## Pr2Co2Al (No. 71)
DFT-r2SCAN results
total magnetization excluding 4f moments: 2.36 μB per formula unit
μ₀M (excl. 4f moments): 0.26 T
Fermi-level spin polarization in percent (4f moments excluded): -5

## Zr3Cu (No. 221)
DFT-PBEsol results
formation energy from the elements: 0.02 eV/atom

## CaMnO2 (No. 123)
r2SCAN+U results
⟨q_Bader⟩(Ca): 1.52 e
⟨q_Bader⟩(Mn): 1.45 e
⟨q_Bader⟩(O): -1.48 e

## CoNi2Ga4 (No. 139)
DFT-r2SCAN results
average interband ε₂ between 800 and 2500 nm: 15

## Rb2LiSbCl6 (No. 225)
r2SCAN+rVV10 results
bulk elastic modulus: 26 GPa

## trigonal BaMg2P2 (10-11) on top of tetragonal Cu2ZnSiTe4 (001)
r2SCAN+rVV10 results
work per unit area to separate the interface into two free surfaces: 0.820 J/m2
shortest interatomic distance across the interface: 2.25 angstrom
dipole potential step across the interface: -1.18 eV

## ordered Mg0.5Hg0.5S (No. 122)
DFT-r2SCAN results
largest phonon frequency in the Brillouin zone: 391 1/cm
highest zone-centre LO frequency: 391 1/cm
centroid of the phonon DOS: 197 1/cm
Debye temp. (from avg. phonon frequency): 378 K
maximum phonon gap width Δω_max: 26 1/cm
zero-point energy: 36.7 meV/atom

## La4RuSn8 (Pmm2)
DFT-r2SCAN results
nearest-neighbour Ru–Sn distance: 2.59 angstrom
Sn–Sn nearest-neighbor distance: 2.95 angstrom
nearest-neighbour La–Sn distance: 3.31 angstrom

## VMn4Ga (No. 12)
r2SCAN with spin–orbit coupling results
magnetocrystalline anisotropy coefficient: 0.44 MJ/m³
MCA energy: 0.047 meV per magnetic atom

## CsMnI3 (No. 194)
r2SCAN+U+rVV10 results
valence-band hole effective mass within the ab plane: 1.4 m_0
hole effective mass along [001]: 6.0 m_0

## Fr2KScCl6 (Fm-3m)
DFT-PBEsol results
Hill shear modulus: 8.84 GPa
Hill-averaged Young's modulus: 23.05 GPa
elastic stiffness constant C11: 44.59 GPa
elastic stiffness constant C12: 7.04 GPa
elastic stiffness constant C44: 5.05 GPa

## Na2OsO5(O2) (No. 4)
DFT-r2SCAN results
electron effective mass for density of states calculations: 5.0 m_0
NC (300 K): 2.8e+20 per cm³
energy separation to the next conduction band of the same spin: 0.00 eV
exchange splitting between the conduction band minima of the two spin channels: 0.18 eV
mh*: 20 m_0
mh* (DOS): 20 m_0

## K2MgO2 (No. 72)
DFT-r2SCAN results
formation energy from the elements: -1.89 eV/atom

## La2CuTiS5 (No. 36)
DFT-r2SCAN results
occupied Ti 3d band center relative to the valence band maximum: -2.44 eV
S 3p electron count per atom (filled states): 4.7
occupied S 3p band center relative to the valence band maximum: -3.55 eV

## Bi2ZnO6 (P42/mnm)
DFT-r2SCAN results
theoretical band gap with SOC: 0.00 eV
experiment: band gap 1.8 eV (approximate, n-type conducting)

## CsLaNb2O7 (No. 123), (001) surface
r2SCAN+rVV10 results
remark: may be polar
surface energy σ: 1.36 J/m2